r2SCAN gives the (0001) Hf4GaN2 surface in P63/mmc a surface formation energy of 2.08 J m-2. B1WC gives ordered Lu2Si1.5Ge0.5O7 in R-3m a calculated band gap of 6.04 eV. r2SCAN predicts that HfTiSn2C4 in P3m1 has a min. optical phonon freq. at Γ (imag. as negative) of 65.28 cm⁻¹, an average high-frequency dielectric constant of 10.80 and a directionally averaged long-wavelength refractive index of 3.287. r2SCAN+rVV10 gives Cs3BiU2Se9 in P-3m1 a 5p orbital population per Cs atom (occupied states) of 6.0, a VBM-referenced center of mass of the occupied Cs 5p partial DOS of -7.89 eV, a 6s orbital population per Bi atom (occupied states) of 1.9, a VBM-referenced center of mass of the occupied Bi 6s partial DOS of -10.83 eV, a 6p orbital population per Bi atom (occupied states) of 2.2 and a 6d orbital population per U atom (occupied states) of 3.0. r2SCAN+U predicts that CaV3O5 in P21/m (remark: has imaginary modes) has a largest imaginary phonon frequency of -89 cm⁻¹ and a maximum phonon frequency of 644 cm⁻¹. revPBE gives KV4O10 in Cmcm (remark: it relaxed far from the starting structure; in its own antiferromagnetic order) a magnetic moment of 0.00 Bohr magnetons per atom. r2SCAN gives Ho3NiSi2 in Pnma (remark: 4f levels left out) a calculated band gap of 0.00 eV. r2SCAN predicts that Ge incorporated on the Si sublattice in TiNb2Si2 in P4/mbm (1 in 12) has a ΔE_sub of 0.54 eV. r2SCAN gives Ba2NiH5 in P4/nmm a shear modulus of elasticity of 22 GPa and a Young modulus of 55 GPa. r2SCAN+U and HSE06 gives Ag2CuMnO4 in P2/m a high-frequency dielectric constant of 6.79, an ionic contribution to the dielectric constant of 4.41, a refraction index of 2.61, a n_max − n_min of 0.245, a below-gap reflectance of 0.198 and an electronic dipole polarizability of 15.1 Å³ per formula unit. r2SCAN gives ScFeGeH in P4/nmm a minimum Sc–H interatomic distance of 2.12 angstrom and a minimum Fe–Ge interatomic distance of 2.46 angstrom. r2SCAN predicts that NbRu3Ga2 in P4/mmm has a minimum Ru–Ga interatomic distance of 2.61 angstrom and a minimum Nb–Ru interatomic distance of 2.67 angstrom. r2SCAN predicts that W2OsIr in Pmm2 has an enthalpy of formation of -0.09 eV atom⁻¹. MACE-MPA-0 (machine-learned potential) gives CaAg4P2 in Cmmm (at 2.5 GPa) a min. optical phonon freq. at Γ (imag. as negative) of 70.81 cm⁻¹. r2SCAN gives LaCoNiAs2 in P4/nmm a density of states within about 0.2 eV of the Fermi energy of 0.517 states/eV per atom. r2SCAN+U predicts that Bi2MnTiO6 in R3 has a largest on-site spin moment (sphere-integrated) of 4.13 μ_B.